First-principles data

We ran r²SCAN+rVV10 on cubic Ag3NbSe4 in P-43m (at 600 K) and found that its phonon frequency below which 50% of the heat is carried for a grain size of 100 nm is 22 cm-1 and its phonon frequency below which 90% of the heat is carried for a grain size of 100 nm is 53 cm-1.

When rhombohedral BiMg2FeO6 in R3 (at 300 K) is calculated with r²SCAN+U, the phonon frequency below which 50% of the heat is carried for a grain size of 100 nm is 81 cm-1 and the phonon frequency below which 90% of the heat is carried for a grain size of 100 nm is 201 cm-1.

We ran r2SCAN on rhombohedral YScO3 in R-3 (at 600 K) and found that its phonon frequency below which 50% of the heat is carried for a grain size of 100 nm is 85 cm-1 and its phonon frequency below which 90% of the heat is carried for a grain size of 100 nm is 270 cm-1.

We ran r²SCAN+U on Ruddlesden-Popper Ca2MnO4 in I4_1/acd (at 300 K) and found that its phonon frequency below which 50% of the heat is carried for a grain size of 100 nm is 139 cm-1 and its phonon frequency below which 90% of the heat is carried for a grain size of 100 nm is 484 cm-1.

When EuClF in P4/nmm (at 600 K) is calculated with r2SCAN, the phonon frequency below which 50% of the heat is carried for a grain size of 100 nm is 64 cm-1 and the phonon frequency below which 90% of the heat is carried for a grain size of 100 nm is 242 cm-1.

When Ca5Al2Sb6 in Pbam (at 600 K) is calculated with r²SCAN+rVV10, the phonon frequency below which 50% of the heat is carried for a grain size of 100 nm is 47 cm-1 and the phonon frequency below which 90% of the heat is carried for a grain size of 100 nm is 98 cm-1.

When high-temperature clinoenstatite (MgSiO3) in C2/c (at 600 K) is calculated with r2SCAN, the phonon frequency below which 50% of the heat is carried for a grain size of 100 nm is 123 cm-1 and the phonon frequency below which 90% of the heat is carried for a grain size of 100 nm is 467 cm-1.

We ran r2SCAN on YZnSbO in P4/nmm (at 300 K) and found that its phonon frequency below which 50% of the heat is carried for a grain size of 100 nm is 75 cm-1 and its phonon frequency below which 90% of the heat is carried for a grain size of 100 nm is 388 cm-1.

We ran r²SCAN+rVV10 on cubic Ca6ZrSe8 in Fm-3m (at 600 K) and found that its phonon frequency below which 50% of the heat is carried for a grain size of 100 nm is 70 cm-1 and its phonon frequency below which 90% of the heat is carried for a grain size of 100 nm is 154 cm-1.

We ran r2SCAN on double perovskite Ca2ScSbO6 (at 600 K) and found that its phonon frequency below which 50% of the heat is carried for a grain size of 100 nm is 91 cm-1 and its phonon frequency below which 90% of the heat is carried for a grain size of 100 nm is 280 cm-1.

When orthorhombic Ce2(CN2)NCl in Cmmm (at 600 K) is calculated with r2SCAN, the phonon frequency below which 50% of the heat is carried for a grain size of 100 nm is 65 cm-1.

When monoclinic PrSc3(BO3)4 (at 600 K) is calculated with r2SCAN, the phonon frequency below which 50% of the heat is carried for a grain size of 100 nm is 107 cm-1 and the phonon frequency below which 90% of the heat is carried for a grain size of 100 nm is 397 cm-1.